Simulation summary

Q: What does r2SCAN+U give for monoclinic BaAlUO5 (C2/c)?
A: The max. atomic-sphere spin moment ms is 0.89 μ_B, the avg. spin splitting (VBM − 1 eV to VBM) is 0.003 eV, the average spin splitting in the lowest 1 eV of unoccupied states is 0.022 eV and the ΔE (lowest non-altermagnetic order minus lowest altermagnetic order) is -0.1 meV per magnetic atom.

Task: estimate the DFT (r2SCAN) result for RhRuTaO6 (P42nm).
Answer: max. atomic-sphere spin moment ms 0.99 μ_B and ΔE (lowest non-altermagnetic order minus lowest altermagnetic order) -15 meV per magnetic atom

Q: What does r2SCAN+U give for tetragonal KMnCl3 (P4/mbm)?
A: The max. atomic-sphere spin moment ms is 4.47 μ_B and the ΔE (lowest non-altermagnetic order minus lowest altermagnetic order) is -10 meV per magnetic atom.
Experimentally, KMnCl3 (orthorhombic, Pnma) has an ordered moment of 3.78 μB (for Mn, 1.4 K).

Task: estimate the DFT (r2SCAN) result for orthorhombic Cr2MnZnN (Amm2).
Answer: max. atomic-sphere spin moment ms 3.19 μ_B

Task: estimate the r2SCAN+U result for FrUCl5 (C2/m).
Answer: max. atomic-sphere spin moment ms 1.87 μ_B

Q: What does r2SCAN+rVV10 give for Zr2VTe4 (C2/m)?
A: The max. atomic-sphere spin moment ms is 2.31 μ_B.

Task: estimate the DFT (r2SCAN) result for YCo4In6 (C2).
Answer: max. atomic-sphere spin moment ms 1.60 μ_B and ΔE (lowest non-altermagnetic order minus lowest altermagnetic order) -129 meV per magnetic atom

Task: estimate the DFT (r2SCAN) result for orthorhombic La2MnNiGe4 (Amm2).
Answer: max. atomic-sphere spin moment ms 3.49 μ_B

Q: What does r2SCAN+rVV10 give for monoclinic Cs2CoAt4 (P21/m)?
A: The max. atomic-sphere spin moment ms is 2.43 μ_B.

Q: What does DFT (r2SCAN) give for MgFe3Ru3P4 (P-6m2)?
A: The max. atomic-sphere spin moment ms is 2.45 μ_B.

Q: What does r2SCAN+rVV10 give for rhombohedral CrSiS3 (R-3)?
A: The max. atomic-sphere spin moment ms is 2.76 μ_B.

Q: What does r2SCAN+rVV10 give for orthorhombic NaAuUSe3 (Cmcm)?
A: The max. atomic-sphere spin moment ms is 2.05 μ_B.

Q: What does DFT (r2SCAN) give for tetragonal ScZr2Cu3 (P4/mmm)?
A: The max. atomic-sphere spin moment ms is 0.39 μ_B.

Q: What does DFT (r2SCAN) give for tetragonal Rb2KCuF6 (I4/m)?
A: The max. atomic-sphere spin moment ms is 1.22 μ_B.

Q: What does r2SCAN+rVV10 give for ScPaCl6 (C2/m)?
A: The max. atomic-sphere spin moment ms is 1.26 μ_B.

Q: What does r2SCAN+rVV10 give for orthorhombic Ba2FeUS5 (Cmc21)?
A: The max. atomic-sphere spin moment ms is 3.21 μ_B and the ΔE (lowest non-altermagnetic order minus lowest altermagnetic order) is -5.0 meV per magnetic atom.